## La2NiSiN (space group P21/m)
r²SCAN results
optical reflectivity R at 450 nm: 37 %
optical reflectivity R at 550 nm: 38 %
optical reflectivity R at 633 nm: 36 %
optical reflectivity R at 650 nm: 37 %

## C$_{17}$H$_{21}$BrO (space group P2$_{1}$)
r2SCAN+rVV10 shifted to the HSE06 gap results
optical absorption edge at 1 μm⁻¹ (direct transitions only): 4.88 eV
calculated onset energy in excess of the band gap E$_{g}$: 0.33 eV
optical absorption edge at 10 μm⁻¹ (direct transitions only): 5.16 eV
α$_{direct}$ at λ = 589 nm: 0.00 per μm
ideal solar cell efficiency for a 0.5 μm thick absorber with direct absorption only: 0.0 %

## ZrNbS4 (space group P2/m)
HSE06+D3(BJ) results
average volume per atom: 19.3 Å³/atom

## BaCuIn3 (space group I4mm)
r²SCAN results
superconducting critical temperature T$_{c}$ at μ* = 0.10: 0.33 K
superconducting critical temperature T$_{c}$ at μ* = 0.16: 0.00 K

## wolframite-type gallium tantalate, uniaxially strained by -1% along [100]
PBEsol results
minimum optical phonon frequency ω$_{min}$ at the Γ point (imaginary modes negative): 113.3 cm^-1
average electronic part of the relative permittivity: 5.073
n$_{∞}$ (orientational average): 2.252

## Cu$_{3}$MgNi$_{2}$ (space group P6/mmm), substitutional Zn on the Mg site, 1 in every 6 substituted
SevenNet-0 (machine-learned potential) results
energy of substitution: 0.60 eV

## CrMnNbW (space group F-43m)
r²SCAN results
interband contribution to ε$_{2}$ at 3 eV: 24
interband contribution to ε$_{2}$ at 5 eV: 20

## AlNaTe$_{2}$ (space group C2), (0 0 1)-oriented surface
r²SCAN results
E$_{surf}$: 0.14 J/m^2

## C6H6Cl2FeN2S2 (space group C2/c)
r2SCAN+rVV10 results
zz component of the S electric-field-gradient tensor in its principal axis system: 15.1 ×10²¹ V/m²
η$_{Q}$(S): 0.29
magnitude of the S quadrupole coupling constant: 25.4 MHz
highest pure quadrupole resonance frequency of sulfur: 12.9 MHz
zz component of the Cl electric-field-gradient tensor in its principal axis system: -7.10 ×10²¹ V/m²
η$_{Q}$(Cl): 0.34

## amorphous 58.8HfO$_{2}$·38.1ZrO$_{2}$·3.1Sc$_{2}$O$_{3}$
r2SCAN+rVV10 results
remark: a learned potential made the glass
density: 7.553 g/cc
elastic modulus: 142.731 GPa
avg. CN of cations: 6.410
mean bond length: 2.112 angstrom
energy of formation: -3.705 eV atom⁻¹

## Cd$_{2}$Te$_{3}$Zn (space group Cc)
HSE06 with spin–orbit coupling results
n$_{i}$(900 K): 1.7e+15 per cm³

## BaGd$_{2}$Te$_{3}$ (space group C2/m)
PBEsol results
formation energy from the elements: -1.57 eV atom⁻¹